crystal & space group & theory & remark & result & lab value \\
\hline
Nb3Ge & I-4 & r2SCAN meta-GGA & - & average interband ε₂ between 800 and 2500 nm 54 & - \\
CuNi$_3$O$_4$ & Cmmm, #65 & r²SCAN+U & - & first-neighbor distance r(Cu–O) 2.00 Å; first-neighbor distance r(Ni–O) 2.01 Å & - \\
Mg2Pd2Ga & Immm & HISS & without LO-TO splitting & ω$_{max}$(Γ) 286 cm⁻¹ & - \\
C$_{15}$H$_{11}$ClO$_2$ & P$\bar{1}$, #2 & r²SCAN+rVV10 & - & hole eff. mass (3° from bc-plane normal) 2.1 m_e; m$_h$* at 2° from [011] 3.9 m_e & - \\
NdErSe3 & Cmcm & r²SCAN+rVV10 shifted to the HSE06 gap & 4f levels left out & calculated optical absorption onset relative to E$_g$ 1.03 eV; direct absorption onset at α = 10 μm⁻¹ 2.87 eV; direct contribution to the absorption coefficient at 589 nm 0.99 per μm; limiting efficiency of a 0.5-micrometre-thick solar cell based on the direct absorption spectrum 9.9 % & - \\
BiZr$_2$Se$_6$ & C2/m, #12 & r²SCAN+rVV10 & - & K$_0$ 35 GPa & - \\
hexagonal GaS & - & DFT-LDA & - & K$_0$ 36 GPa & bulk modulus 37 GPa \\
hexagonal ZnO(11$\bar{2}$0) on monoclinic InGa$_3$N$_4$(010) [wurtzite (11-20)] & - & r²SCAN+rVV10 with HSE06 band edges & - & barrier height for holes going from ZnO to InGa$_3$N$_4$ -0.922 eV; barrier height for electrons going from InGa$_3$N$_4$ to ZnO -0.588 eV & - \\